First-principles data

FeB2 in Pnma, #62 / RPBE (remark: −0.71 eV on another face) / E_ads(N) from RPBE: -0.19 eV